Task: estimate the DFT-PBEsol result for AuBa<sub>2</sub> (space group C2/m).
Answer: unit cell volume (Z = 2) 234.6 Å³

Task: estimate the LAK result for Ta3Rh (space group Pm-3n).
Answer: unit cell volume 141.2 Å³ and number of atoms in the cell 8

Task: estimate the DFT (LDA) result for GaInO3 (space group R3m).
Answer: unit cell volume (hexagonal axes, 15 atoms) 176.0 Å³

Task: estimate the r2SCAN+rVV10 result for BiSbTe<sub>3</sub> (space group R3m).
Answer: unit cell volume (hexagonal axes, Z = 3) 517.2 Å³

Q: What does DFT-r2SCAN give for AlBGa<sub>2</sub>Sb<sub>4</sub> (space group Cm)?
A: The volume of the unit cell (Z = 2) is 418.0 Å³.

Q: What does HSEsol give for Ba<sub>2</sub>BrN (space group R-3m)?
A: The volume of the conventional unit cell (hexagonal axes, Z = 3) is 338.4 Å³.

Q: What does DFT-PBE give for L12 Ni3Sn (space group Pm-3m)?
A: The unit cell volume is 52.08 Å³ and the number of atoms in the cell is 4.

Task: estimate the DFT-r2SCAN result for Co<sub>14</sub>Sn<sub>7</sub>Te<sub>6</sub>Zr<sub>13</sub> (space group R3).
Answer: volume of the unit cell (hexagonal axes) 2203 Å³ and number of formula units Z 3

Task: estimate the DFT-PBE result for Ti3Pd4Sb4 (space group P-43m).
Answer: volume of the conventional unit cell (11 atoms) 237.7 Å³ and volume per atom 21.61 Å³

Task: estimate the rev-vdW-DF2 result for GaN<sub>6</sub>Sc<sub>3</sub>Y<sub>2</sub> (space group P-6m2).
Answer: volume of the conventional unit cell 172.8 Å³ and number of atoms in the cell 12

Task: estimate the r2SCAN+rVV10 result for Au<sub>2</sub>BInSe<sub>4</sub> (space group C2/c).
Answer: unit cell volume (Z = 4) 741.4 Å³

Q: What does PET-OMat-S (machine-learned potential) give for AlFe<sub>2</sub>O<sub>9</sub>Sc<sub>3</sub> (space group Cmmm)?
A: The cell volume V is 332.2 Å³, the number of atoms in the cell is 30 and the volume per atom is 11.07 Å³.